{"compound": "Pb2SbI", "space_group": "R-3m", "system": "interstitial Ga", "method": "the study of a defect (r2SCAN+rVV10, against HSE06's band edges)", "formation energy of the defect with the Fermi level at mid-gap, under growth conditions that favour it [eV]": 1.92, "interstitial formation energy at mid-gap (elemental reference) [eV]": 1.73}
{"compound": "Cu2HgSiS4", "space_group": "I-42m", "method": "GW (G0W0@r2SCAN)", "calculated Eg [eV]": 1.06}
{"compound": "Ca2UMoO6", "space_group": "R3", "method": "r2SCAN+U", "energy above hull (E_hull) [meV atom⁻¹]": 23, "density ρ [g/cm³]": 6.15}
{"compound": "hexagonal dysprosium(0001) deposited on perovskite gadolinium scandate (110)", "method": "r2SCAN+rVV10 with HSE06 band edges", "remark": "this method failed a lab check: a barrier's change between two metals on one substrate; 4f levels left out", "electron injection barrier [eV]": 1.64, "hole injection barrier [eV]": 4.64}